## Mg2GaPN4 (Pmn21), Al on Mg's site
r²SCAN with HSE06 band edges results
number of unpaired electrons in the +1 charge state: 0.00
number of unpaired electrons in the 0 charge state: 1

## tetragonal DyRu2Ge2 (I4/mmm)
DFT-r2SCAN results
imaginary dielectric function ε_2 (interband only) at 3 eV: 9.3
imaginary dielectric function ε_2 (interband only) at 5 eV: 8.4